First-principles data

Al2SiTe [I-42d], gap: HSE06, wavelength: 1550, thickness: 500
functional: r²SCAN with spin-orbit coupling, by independent particles and with the shift to HSE06's gap, where absorption reaches 1 per μm
remark: 1.04 eV above the gap
optical absorption edge (taken at α = 1 μm⁻¹, SOC included): 2.50 eV